Calculated properties

Crystal; Symmetry; Functional; Remark; Result
TiMoC2; I41/amd; r²SCAN; -; "conventional cell volume 162.4 Å³; number of formula units Z 4; volume per atom 10.15 Å³"
sodium manganese fluoride NaMnF4; No. 14; HSE; -; "volume of the unit cell 157.8 Å³; number of atoms in the cell 12"
zinc zirconium nitride ZnZr4N3; No. 194; r²SCAN; -; "unit-cell volume 226.1 Å³; number of formula units Z 2"
manganese boride MnB4; No. 14; PBE+D3; -; volume of the conventional unit cell (Z = 4) 141.2 Å³
HfWMo2Te8; C2; rVV10; -; "conventional cell volume (Z = 2) 662.7 Å³; volume per atom 27.61 Å³"
SnSSe; No. 10; PBE+D3; -; "cell volume V 149.9 Å³; number of atoms in the cell 6"
Zr-Cd compound Zr3Cd; No. 221; SCAN+rVV10; -; "volume of the unit cell 86.83 Å³; number of atoms in the cell 4; volume per atom 21.71 Å³"
monoclinic InSe; C2/m; PET-MAD-S 1.6+D3(BJ) (machine-learned potential); doubtful: it relaxed to a cell whose proportions differ from the given one's by over 8%; unit-cell volume (Z = 4) 215.5 Å³
Mo-Ga compound MoGa; No. 62; GGA-PBEsol; -; "cell volume 120.1 Å³; number of atoms in the cell 8"
MgTa2O6; Imm2; MACE-MPA-0 (machine-learned potential); -; cell volume V (Z = 2) 224.5 Å³
YFeSbO6; No. 5; r²SCAN; -; "unit cell volume 221.6 Å³; number of atoms in the cell 18"
indium aluminum antimonide InAl2Sb3; No. 156; PET-MAD-S 1.6 (machine-learned potential); -; "unit-cell volume 187.5 Å³; number of formula units Z 1"
LiSr2MnH6; Fm-3m; r²SCAN+rVV10; -; volume of the unit cell (Z = 4) 413.2 Å³
Nb-Mo-Al compound Nb2MoAl12; No. 8; PET-OMat-S (machine-learned potential); -; "unit cell volume 502.8 Å³; number of formula units Z 2"
Mg2ZnCd3O6; Cm; GGA-PBEsol; -; volume of the unit cell (Z = 2) 334.0 Å³
CsAg2Bi; I41/amd; r²SCAN+rVV10; -; "unit cell volume 631.0 Å³; number of formula units Z 4"